Calculated properties

AlRuY (space group P-62m); DFT (PBEsol); conventional cell volume 165.8 Å³; number of atoms in the cell 9
Ba6In2O (space group P21/c); DFT (r2SCAN); unit cell volume 723.1 Å³; number of formula units Z 2
PtCdCs<sub>2</sub>Cl<sub>6</sub> (space group I4/mmm); DFT (r2SCAN); volume of the unit cell (Z = 2) 599.4 Å³
Pu<sub>2</sub>ScK<sub>3</sub>S<sub>6</sub> (space group C2/m); r2SCAN+rVV10; volume of the conventional unit cell (24 atoms) 610.6 Å³; volume per atom 25.44 Å³
Zr<sub>3</sub>WSi<sub>4</sub> (space group Pm); PET-MAD-S 1.6 (machine-learned potential); cell volume 131.8 Å³; number of formula units Z 1
CoLa<sub>2</sub>GeN (space group P2<sub>1</sub>/m); DFT (r2SCAN); cell volume 209.7 Å³; number of atoms in the cell 10; volume per atom 20.97 Å³
In<sub>4</sub>N<sub>3</sub>P (space group P3m1); HSEsol+SOC; conventional cell volume 137.7 Å³; number of formula units Z 1
NiCoMo (space group I4mm); DFT (PBEsol); unit cell volume 71.36 Å³; number of atoms in the cell 6